r²SCAN predicts that BaCa2F7 (space group C2/m) has an elastic modulus c44 of 44.4 GPa, an elastic modulus c55 of 27.7 GPa, an elastic modulus c66 of 28.3 GPa, an elastic modulus c15 of -2.4 GPa, an elastic modulus c25 of -1.4 GPa and an elastic modulus c35 of 0.7 GPa. LDA gives a substitutional titanium dopant (TiZr) in Zr (space group Fm-3m, No. 225) (1 in 27) (remark: doubtful: it includes the strain energy of another functional's geometry) a substitution energy of 0.28 eV. r²SCAN gives ScFeOs (space group Imma) a density of states at the Fermi level with spin-orbit coupling of 0.48 per eV per atom and a cohesive energy with SOC of 5.84 eV per atom. r2SCAN+U, scaled to measurement gives Ba2ZnWO6 (space group Fm-3m, No. 225) a Mn²⁺ emission energy (r2SCAN+U) of 1.60 eV. r²SCAN predicts that Ta2WSi2 (space group P4/mbm, No. 127) has a calculated E_g (with SOC) of 0.00 eV. r2SCAN+rVV10 predicts that KCeAgTe4 (space group Pmmn, No. 59) has a calculated E_g (with SOC) of 0.00 eV. r²SCAN predicts that KSr2IO6 (space group P2_1/c, No. 14) has an absolute value of the nuclear quadrupole coupling constant of strontium of 42.4 MHz, a highest Sr NQR frequency of 6.51 MHz, an EFG V_zz (I) of 1.05 ×10²¹ V/m², an EFG asymmetry parameter η at the I site of 0.59, an absolute value of the nuclear quadrupole coupling constant of iodine of 17.5 MHz and a highest I NQR frequency of 4.96 MHz. r²SCAN gives TiMn2P12 (space group C2/c, No. 15) an elastic modulus c46 of 13.6 GPa. r²SCAN gives YRu2Ga2B (space group P4/mmm) an elastic modulus c11 of 379 GPa, an elastic modulus c12 of 85.9 GPa, an elastic modulus c13 of 67.8 GPa, an elastic modulus c33 of 282 GPa, an elastic modulus c44 of 66.9 GPa and an elastic modulus c66 of 114 GPa. r²SCAN predicts that Si64Se (space group P-43m, No. 215) has a mean net atomic charge of Si from Bader analysis of 0.01 e and a mean net atomic charge of Se from Bader analysis of -0.76 e. r2SCAN+U gives CoGaAlO4 (space group P4_122, No. 91) (at 300 K) an a-axis phonon thermal conductivity κ_ph of 19 W/mK, a lattice thermal conductivity along the b axis of 19 W/mK and a κ_lat (c axis) of 21 W/mK. r2SCAN+rVV10 and r2SCAN gives NbSeCl3 (space group P2/c, No. 13) a dimensionless Fröhlich coupling strength for electrons of 1.90, an E_b (electron polaron) of 51 meV, a m*_pol (electron) of 2.4 m_e, a Fröhlich electron-phonon coupling parameter for holes of 1.88, a polaronic binding energy of a hole of 51 meV and a hole polaron effective mass of 2.5 m_e. r2SCAN+rVV10 predicts that C13H10O3 (space group P-1, No. 2) has a hull distance of 202 meV/atom, a cohesive energy of 5.30 eV per atom and a crystallographic density D_x of 1.51 g/cm³. PBEsol on HSE06 bands + SOC predicts that wurtzite BeSe (+1.5% biaxial strain in the (11-20) plane) has a 300 K hole mobility μ_p, avg. over crystal directions of 285.8 cm²/(V s) and an average hole drift mobility in the plane of strain at 300 K of 180.0 cm²/(V s). a dielectric-dependent hybrid + SOC gives the β-Al0.75In0.5Ga0.75O3/β-Ga1.75In0.25O3 heterojunction grown on β-Al0.5Ga1.5O3(010) a CBM of β-Ga1.75In0.25O3 relative to β-Al0.75In0.5Ga0.75O3 of -0.149 eV, a calculated band gap E_g of β-Al0.75In0.5Ga0.75O3 of 4.94 eV and a calculated band gap E_g of β-Ga1.75In0.25O3 of 4.89 eV. r²SCAN gives Ba2Sr8Ir (space group C2/m, No. 12) a hull distance of 46 meV/atom, a cohesive energy of 2.38 eV per atom and a crystallographic density D_x of 3.22 g/cm³. r²SCAN predicts that RhCuGa6 (space group Cmmm, No. 65) has a free-carrier plasma energy without interband screening of 6.21 eV, a lowest principal unscreened plasma frequency of 4.87 eV, a lowest bulk plasmon energy of 14.69 eV, a quasi-static Q_LSPR (−ε_1/ε_2) at 633 nm of 0.60, an α_s (opaque sample) of 31 % and a daylight transmission at 10 nm thickness of 25 %. PET-OMat-S+D3(BJ) (machine-learned potential) gives Hg2Te2Se3S (space group Cm, No. 8) (+1.5% biaxial strain in the (001) plane, other dimensions held) a minimum optical phonon frequency ω_min at the Γ point (imaginary modes negative) of 22.02 cm^-1. MACE-MPA-0 (machine-learned potential) predicts that Ta2Nb2AsN3 (space group Pmm2, No. 25) (remark: doubtful: it relaxed to a cell whose proportions differ from the given one's by over 8%; without LO-TO splitting) has an ω_max(Γ) of 444 cm^-1. r²SCAN gives Y3RhAgPdGa3 (space group P-6, No. 174) (-1.5% uniaxial strain along [11-20]) a calculated VBM–CBM gap of 0.00 eV. r²SCAN gives TiAuZn (space group P63/mmc) a magnetization M of 0.00 μ_B/atom. r²SCAN predicts that MgHg(SO4)2 (space group C2/m, No. 12) has an effective mass of electrons of 0.93 m_e. GAM predicts that Cs5AgO2Te (space group P4/mmm) (remark: doubtful) has a hole conductivity effective mass (directional harmonic mean) of 1.876 m_e. rMS-RPBEl predicts that In3AlN3Sb (space group P3m1, No. 156) has a formation energy from the elements of 0.20 eV per atom.